DFT results

Compound & Symmetry & Theory & Result \\
\hline
BaCaSbBr & R3̄m & r2SCAN & unit-cell volume (hexagonal axes, Z = 6) 931.3 Å³; volume per atom 38.80 Å³ \\
CuBiNH & R3m & rev-vdW-DF2 & unit-cell volume (hexagonal axes, Z = 3) 165.8 Å³ \\